Calculated properties

[DFT (PBE)] orthorhombic Al5Fe7Y (space group Imm2): unit cell volume = 361.1 Å³, number of formula units Z = 2
[PET-OMAD-S+D3(BJ) (machine-learned potential)] monoclinic SnHf4S10 (space group C2/m): unit cell volume = 615.5 Å³, number of atoms in the cell = 30
[DFT (r2SCAN)] GeSc2Te4 (space group I-4m2): unit cell volume = 408.4 Å³, number of atoms in the cell = 14
[DFT (LDA)] monoclinic ordered ScBr2I0.5Cl0.5 (space group Cm): unit cell volume = 463.0 Å³, number of atoms in the cell = 16
[r2SCAN+rVV10] δ-AlLiO2: unit cell volume (16 atoms) = 123.1 Å³
[PBE+D3(BJ)] antifluorite Li2Se (space group Fm-3m): unit cell volume (Z = 4) = 200.9 Å³
[DFT (r2SCAN)] orthorhombic Sn2AgPtSr2 (space group Pmc21): unit cell volume = 308.5 Å³, number of atoms in the cell = 12, volume per atom = 25.71 Å³
[MS1] orthorhombic Na2POF5 (space group Imm2): unit cell volume (18 atoms) = 263.6 Å³
[DFT (r2SCAN)] Gd3MgAlSi3O10N2 (space group I41/a): unit cell volume = 1774 Å³, number of formula units Z = 8
[DFT (r2SCAN)] trigonal MoBaPO6 (space group P312): unit cell volume (9 atoms) = 123.1 Å³
[DFT (r2SCAN)] hexagonal IrB (space group P-6m2): unit cell volume (Z = 1) = 21.51 Å³
[SevenNet-0 (machine-learned potential)] trigonal In2Au2MgSr (space group P-3m1): unit cell volume (Z = 1) = 148.6 Å³
[DFT (r2SCAN)] hexagonal Ga2CuMg5 (space group P63/mmc): unit cell volume (16 atoms) = 312.0 Å³
[DFT (r2SCAN)] CdLaCuAsP (space group Cm): unit cell volume (Z = 6) = 670.1 Å³, volume per atom = 22.34 Å³
[HSE06+D3] orthorhombic Cd6S6HCl (space group Pmc21): unit cell volume = 655.2 Å³, number of formula units Z = 2
[HSE06+D3(BJ)] C12Cl8N4Se2 (space group C2/m): unit cell volume = 899.3 Å³, number of atoms in the cell = 52
[r2SCAN+rVV10] orthorhombic Rh2CuF11 (space group Iba2): unit cell volume = 765.5 Å³, number of formula units Z = 4
[DFT (r2SCAN)] LaCuP2 (space group P4/nmm): unit cell volume (8 atoms) = 151.9 Å³
[DFT (PBEsol)] A15 Mo3Si (space group Pm-3n): unit cell volume (Z = 2) = 114.9 Å³
[DFT (r2SCAN)] tetragonal AlLa5Te4 (space group I4/m): unit cell volume (20 atoms) = 686.2 Å³
[CHGNet 0.3.0 (machine-learned potential)] Cs2SnF6 (space group P-3m1): unit cell volume = 189.9 Å³, number of formula units Z = 1
[DFT (r2SCAN)] hawleyite (CdS): unit cell volume (8 atoms) = 203.1 Å³, volume per atom = 25.38 Å³
[DFT (PBE)] orthorhombic SnCdAs2 (space group Pmc21): unit cell volume = 235.2 Å³, number of atoms in the cell = 8
[DFT (r2SCAN)] ZnTa2N4 (space group R-3): unit cell volume (hexagonal axes) = 1900 Å³, number of atoms in the cell = 126
[r2SCAN+U] rhombohedral TaFeMn2O6 (space group R3): unit cell volume (hexagonal axes) = 334.8 Å³, number of atoms in the cell = 30
[SevenNet-l3i5 (machine-learned potential)] trigonal Sn4CGe3 (space group P3m1): unit cell volume (8 atoms) = 207.7 Å³, volume per atom = 25.96 Å³
[LAK] hexagonal BeKSb (space group P63/mmc): unit cell volume = 170.6 Å³, number of atoms in the cell = 6, volume per atom = 28.43 Å³
[B3LYP] monoclinic Mg7Si4O16H2 (space group C2): unit cell volume = 549.8 Å³, number of atoms in the cell = 58
[DFT (PBE)] rhombohedral CrTi4N5 (space group R-3m): unit cell volume (hexagonal axes, 30 atoms) = 282.8 Å³
[DFT (PBEsol)] tetragonal AgPtTi4 (space group P4/mmm): unit cell volume = 97.09 Å³, number of atoms in the cell = 6
[MS0] tetragonal RuMo2Nb3 (space group P4/mmm): unit cell volume = 97.62 Å³, number of formula units Z = 1
[DFT (r2SCAN)] In4Si (space group P-3): unit cell volume = 1501 Å³, number of atoms in the cell = 60